Simulation summary

* La8AuIn2 [C2/m]: r²SCAN CIE 1976 lightness 83, CIELAB a* 1, CIE 1976 b* coordinate -1, CIELAB chroma C* 2